Computed values

crystal & symmetry & case & functional & remark & result \\
\hline
monoclinic Pd5Au & C2/m & - & r²SCAN & metallic, and in good metals electrons carry most of the heat & bulk over shear modulus 3.66; longitudinal sound speed 4.30 km/s; transverse sound speed 1.93 km/s; mean sound speed 2.17 km/s; Debye temperature 260 K; minimum lattice thermal conductivity 0.73 W/(m K) \\
MgSe0.9375Te0.0625/ZnSe0.375Te0.625 on InP(001) & - & - & HSE06 + spin-orbit coupling & - & electron barrier from the first layer into the second -0.060 eV; hole barrier from the first layer into the second -1.267 eV; calculated first layer's gap 3.183 eV; calculated second layer's gap 1.857 eV \\
orthorhombic La6Co2Cu & Immm & - & r²SCAN & - & electrons per atom (filled shells, La 5d) 2.4; band centre from the Fermi level (filled shells, La 5d) -1.50 eV; electrons per atom (filled shells, La 4f) 0.2; band centre from the Fermi level (filled shells, La 4f) -1.27 eV; electrons per atom (filled shells, Co 3d) 7.9; band centre from the Fermi level (filled shells, Co 3d) -1.62 eV \\
orthorhombic Mg2Ir2Sn & Immm & - & r²SCAN & - & plasma frequency 5.02 eV; rms Fermi velocity 6.41 ×10⁵ m/s; resistivity times mean free path 13.9 ×10⁻¹⁶ Ω m²; lowest plasma frequency 4.10 eV; highest plasma frequency 6.06 eV; resistivity times mean free path along best axis 10.3 ×10⁻¹⁶ Ω m² \\
rhombohedral Co12Rh13H7 & R-3m & - & r²SCAN & - & bulk modulus 223 GPa \\
rhombohedral YRh3Si7 & R-3c & - & r²SCAN & - & reflectance (450 nm) 50 %; reflectance (550 nm) 48 %; reflectance (633 nm) 47 %; reflectance (650 nm) 48 % \\
RbLa(CO3)2 & C2/c & - & r²SCAN & - & energy above hull 0.0 meV/atom; cohesive energy 6.01 eV/atom; density 3.81 g/cm³ \\
rhombohedral SnSi3C & R3m & (11-20)-oriented surface, 7.4 Å thick layer & optPBE-vdW & doubtful: it includes the strain energy of another functional's geometry & surface energy 0.82 J/m2 \\